DFT results

## CrFe3Te4 (P-43m, no. 215)
DFT-PBEsol results
remark: another spin order may be lower
total magnetic moment: 7.45 μB per formula unit